- AlCrO3 (P321, trigonal): r2SCAN+U magnetization M 0.00 μB per atom